MoNbS4 in Cmmm | PBEsol | unit-cell volume (Z = 2): 225.7 Å³ | volume per atom: 18.80 Å³
Mg<sub>2</sub>FeIr<sub>5</sub>Si<sub>2</sub> in P4/mbm | r2SCAN | unit-cell volume: 293.0 Å³ | number of atoms in the cell: 20
mercuric oxide (HgO) in P6<sub>3</sub>mc | PBEsol | unit-cell volume: 210.4 Å³ | number of formula units Z: 6
Lu<sub>2</sub>ZrN<sub>2</sub>S<sub>2</sub> in P-6m2 | PET-OMAD-S (machine-learned potential) | unit-cell volume: 123.0 Å³ | number of formula units Z: 1